Formula; Symmetry; Theory; Remark; Result
CsKH2F4; I422; SevenNet-0 (machine-learned potential); -; "cell volume 273.2 Å³; number of atoms in the cell 16; volume per atom 17.08 Å³"
Cr3Mo3Si2; R-3; PBEsol; -; "cell volume (hexagonal axes) 616.2 Å³; number of formula units Z 6"
ZrNbV2Ge2; P4mm; TM; doubtful: the cell isn't fully relaxed; cell volume (Z = 1) 95.18 Å³
Li2SiSSe2; Imm2; HSE06; -; "cell volume 255.5 Å³; number of formula units Z 2"
GeSi3O8; P-4m2; rigid-ion Morse (force field); -; "cell volume (12 atoms) 215.1 Å³; volume per atom 17.93 Å³"
RhNi2; P-3m1; PBE; -; cell volume (3 atoms) 36.81 Å³
Cu5S2Cl2; C2/m; r2SCAN; -; cell volume (18 atoms) 307.4 Å³
Tl2HgSnSe4; I-42m; r2SCAN; -; "cell volume 464.0 Å³; number of formula units Z 2"
MgSnSSe; R3m; PBEsol; -; "cell volume (hexagonal axes) 266.2 Å³; number of atoms in the cell 12"
Fr2CsCuF6; Fm-3m; r2SCAN; -; cell volume (40 atoms) 834.7 Å³
NaLi3Be2TeS3; Cm; HISS; -; "cell volume 368.5 Å³; number of formula units Z 2"
YRuRhB2; Fdd2; PBE; -; "cell volume (40 atoms) 576.8 Å³; volume per atom 14.42 Å³"